{"compound": "HfCr2", "space_group": "P63/mmc", "method": "WC", "unit cell volume (12 atoms) [Å³]": 172.8}
{"compound": "AuNiBa₂As₂", "space_group": "No. 187", "method": "r2SCAN+rVV10", "conventional cell volume (6 atoms) [Å³]": 153.2, "volume per atom [Å³]": 25.54}
{"compound": "InTe", "space_group": "Fm-3m", "method": "MS1", "volume of the conventional unit cell (Z = 4) [Å³]": 238.7, "volume per atom [Å³]": 29.83}
{"compound": "ZnNiY₂", "space_group": "No. 123", "method": "rMS-RPBEl", "unit cell volume [Å³]": 84.65, "number of atoms in the cell": 4, "volume per atom [Å³]": 21.16}